Simulation summary

LiAlGe₆ (lithium aluminum germanide) [No. 2], temperature: 900, bands: hse06, carriers: holes, doping: 19 / strained cells' levels (r2SCAN, without spin-orbit coupling) / hole deformation potential 1.7 eV
Sr3InP3 [Pnma] / strained cells' levels (r2SCAN, without spin-orbit coupling) / hole deformation potential 2.0 eV
Ba2HgTe3 [Pnma], temperature: 900, bands: hse06, carriers: holes, doping: 19 / strained cells' levels (r2SCAN, without spin-orbit coupling) / hole deformation potential 0.4 eV
Bi3GaS6 [Cmc21] / strained cells' levels (r2SCAN, without spin-orbit coupling) / hole deformation potential 3.2 eV
AlTe (aluminum telluride) [No. 194] / strained cells' levels (r2SCAN, without spin-orbit coupling) / hole deformation potential 3.3 eV